Simulation summary

1. Fe₂Ir (C2/m, No. 12): DFT-r2SCAN shear modulus of elasticity 80.7 GPa, elastic modulus 215 GPa, Poisson's ratio σ 0.33, density ρ 13.1 g/cm3, bulk modulus B 210 GPa, universal elastic anisotropy (AU) 3.3
2. TiTa2Rh9 (P4/mmm): DFT-r2SCAN reflectance (λ = 450 nm) 61 %, reflectance (λ = 550 nm) 62 %, reflectance (λ = 633 nm) 63 %, reflectance (λ = 650 nm) 62 %
3. BaSnN₂ (I-42d, No. 122): DFT-r2SCAN nearest-neighbour Sn–N distance 2.08 Å, nearest-neighbour Ba–N distance 2.75 Å
4. melilite Sr₂CoGe₂O₇(100) slab, terminated by O over Sr, from the bulk band edges: DFT-HSE06 E_vac − E_VBM 6.54 eV
5. CaBiCr₂O₆ (Pmn2₁, No. 31): r2SCAN+U calculated band gap with SOC 0.00 eV
6. Sc₃AsSe₃ (I4₁32, No. 214): DFT-r2SCAN total magnetic moment per atom 0.00 μB/atom
7. BaMgAsH (P3m1, No. 156): DFT-r2SCAN single-crystal elastic constant C11 100 GPa, single-crystal elastic constant C12 38.2 GPa, single-crystal elastic constant C13 21.5 GPa, single-crystal elastic constant C33 45.4 GPa, single-crystal elastic constant C44 34.0 GPa, single-crystal elastic constant C14 -10.3 GPa
8. Pb2SeBr2 (R-3m): r2SCAN with spin–orbit coupling valence-band spin splitting 0.00 meV, valence-band spin-splitting constant 0.00 eV Å, conduction band spin-splitting energy 0.00 meV, SOC-induced spin-splitting parameter α (conduction band) 0.00 eV Å
9. MoCuAl₄ (I4/mmm, No. 139): HISS density of states within about 0.4 eV of the Fermi energy 0.134 states/eV per atom
10. Ga12Sn5SiO30 (Amm2): r2SCANh formation enthalpy -2.00 eV/atom
11. ordered Hg₀.₅Cd₀.₅I₂ (P2/m, No. 10): TASK calculated offset of the lowest direct gap above the band gap from the TASK meta-GGA 0.24 eV
12. BaCdO2 (Pnma): DFT-HSE06 calculated bandgap energy 2.25 eV
13. YMg₃P₃ (P6₃/mmc, No. 194): DFT-r2SCAN main component Vzz of the EFG tensor at Y 0.91 ×10²¹ V/m², quadrupole asymmetry parameter for yttrium 0.00
14. PbVO₂(PO₄) (P2₁/c, No. 14): DFT-r2SCAN bulk elastic modulus 79 GPa
15. ZB indium(III) arsenide, holes in the valence band: HSE06 with spin–orbit coupling Seebeck coefficient at 300 K and a carrier concentration of 1e+18 cm⁻³ 436 μV K⁻¹, Seebeck coefficient at 300 K and a carrier concentration of 1e+19 cm⁻³ 244 μV K⁻¹, Seebeck coefficient at 300 K and a carrier concentration of 1e+20 cm⁻³ 95 μV K⁻¹, Seebeck coefficient at 300 K and a carrier concentration of 1e+21 cm⁻³ 38 μV K⁻¹
16. C₁₆H₂₂N₂O₂₀P₄Zn₃ (P-1, No. 2): DFT-HSE06 calculated bandgap energy 4.31 eV